Computed values

* tetragonal SrFeC (P4/nmm): r2SCAN+rVV10 localized surface plasmon resonance quality factor −ε_1/ε_2 at 633 nm 0.08, solar absorptance of an opaque sample 55 %, T_vis of a 10 nm film 44 %, energy width ΔE of the hyperbolic window 0.00 eV, mean imaginary part of the interband dielectric function from 800 to 2500 nm 23